Compound & Symmetry & Case & Functional & Remark & Result \\
\hline
K3Ag2HP4O14 & P-1 & - & DFT (r2SCAN) & - & effective mass of electrons 3.30 mₑ \\
Ir$_{5}$Ag & P4/mmm & at the lattice parameters of Ir$_{5}$Cu & optPBE-vdW & - & calculated band gap 0.00 eV \\
amorphous Hf$_{0.6}$Mg$_{0.4}$O$_{1.6}$/4H-SiC heterojunction & - & - & r²SCAN with hybrid band edges & a learned potential made the glass & hole injection barrier 2.297 eV \\
KSn$_{3}$Te$_{4}$ (221) & Cmmm & - & r²SCAN+rVV10 & - & surface energy 0.31 J/m2 \\
chalcopyrite MgSiP$_{2}$ & - & - & DFT (r2SCAN) & - & u$_{rms}$,∥c(Mg, 298 K) 0.119 Å; root mean square atomic displacement (Mg, ⊥ c, 298 K) 0.099 Å; u$_{rms}$,∥c(Si, 298 K) 0.082 Å; root mean square atomic displacement (Si, ⊥ c, 298 K) 0.082 Å; u$_{rms}$,∥c(P, 298 K) 0.094 Å; root mean square atomic displacement (P, ⊥ c, 298 K) 0.085 Å \\
LiSr$_{4}$In$_{3}$ & R-3m & - & r²SCAN+rVV10 & - & density 4.36 g cm⁻³; signed distance to the hull of all other phases (positive above) 16 meV atom⁻¹; cohesive energy 2.60 eV atom⁻¹; electronic density of states at the Fermi level N(E$_{F}$) 0.56 per eV per atom \\
Y6NS5 & C2/m & - & DFT (r2SCAN) & - & bulk modulus B$_{0}$ 101 GPa \\
Zn3BeTe4 & I-42m & - & DFT (r2SCAN) & - & bulk modulus B$_{0}$ 52 GPa \\